Simulation summary

CaMgSe2 (R3m); vdW-DF-C09; unit-cell volume (hexagonal axes): 277.3 Å³; number of formula units Z: 3
vanadium iron gallium carbide (VFeGaC) (P-3m1); DFT (r2SCAN); unit-cell volume: 89.41 Å³; number of formula units Z: 2
Ti-Pd compound Ti3Pd (Cmcm); PET-OMAD-S (machine-learned potential); unit-cell volume (Z = 4): 252.9 Å³
barium platinum arsenide (BaPt2As) (I-42d); PET-OMAD-S (machine-learned potential); unit-cell volume: 436.8 Å³; number of atoms in the cell: 16
Pt2Ni6GeSi7 (Pm); PET-OMAD-S (machine-learned potential); unit-cell volume (16 atoms): 204.4 Å³
hafnium tungsten silicide (HfWSi) (Pnma); SG4; unit-cell volume: 194.7 Å³; number of formula units Z: 4
osmium beryllium germanide (OsBeGe) (I4mm); DFT (r2SCAN); unit-cell volume: 72.78 Å³; number of atoms in the cell: 6
gold lithium germanide (Au4Li4Ge) (I4/mmm); MACE-MPA-0 (machine-learned potential); unit-cell volume (18 atoms): 308.1 Å³; volume per atom: 17.12 Å³
In3S2Se2 (C2/m); DFT (r2SCAN); unit-cell volume (Z = 2): 336.2 Å³
Al4AsSb3 (P3m1); r2SCAN+D3(BJ); unit-cell volume: 218.8 Å³; number of formula units Z: 1; volume per atom: 27.35 Å³
yttrium titanium gallium germanide (Y4Ti4Ga3Ge) (I4mm); PET-OMat-S (machine-learned potential); unit-cell volume (Z = 2): 518.3 Å³; volume per atom: 21.60 Å³
inverse spinel FeGa2O4 (Imma); DFT (r2SCAN); unit-cell volume: 290.9 Å³; number of atoms in the cell: 28
tantalum sulfide (Ta3S2) (I4/mmm); optB88-vdW; unit-cell volume (Z = 2): 178.3 Å³; volume per atom: 17.83 Å³
Ir4GeSi3 (Pm); MACE-MPA-0 (machine-learned potential); unit-cell volume (8 atoms): 118.3 Å³
INbP (P-6m2); DFT (LDA); unit-cell volume (6 atoms): 141.5 Å³
rock-salt YN (Fm-3m); optB88-vdW; unit-cell volume: 118.0 Å³; number of atoms in the cell: 8
potassium sodium gold oxide (KNa5Au2O2) (I4/mmm); MACE-MPA-0 (machine-learned potential); unit-cell volume: 434.8 Å³; number of formula units Z: 2
pyrite-type OsTe2; r2SCAN+rVV10; unit-cell volume: 264.4 Å³; number of atoms in the cell: 12; volume per atom: 22.03 Å³
cesium potassium mercury selenide (Cs3KHgSe3) (Cc); r2SCAN+rVV10; unit-cell volume: 1282 Å³; number of atoms in the cell: 32
TiRuRhZn (F-43m); DFT (r2SCAN); unit-cell volume: 221.6 Å³; number of atoms in the cell: 16
Be3Cd4NiP16Sn8 (I-4); DFT (r2SCAN); unit-cell volume (64 atoms): 1450 Å³
hafnium vanadium tin sulfide (HfVSnS6) (Cm); r2SCAN+D3(BJ); unit-cell volume: 382.0 Å³; number of formula units Z: 2
antifluorite Li2Te (Fm-3m); DFT (r2SCAN); unit-cell volume (Z = 4): 274.6 Å³
chalcopyrite AgAlSe2 (I-42d); DFT-PBEsol; unit-cell volume: 385.2 Å³; number of formula units Z: 4; volume per atom: 24.08 Å³